Simulation summary

CaTiGeO5 (Cc) was studied in HSE06, where its magnetic moment equals 0.00 μB per formula unit. Within HSE06, potassium manganese trichloride (KMnCl3) (P4/mbm) (remark: not the ground state) is found to have a net magnetic moment of 5.0 μB per formula unit.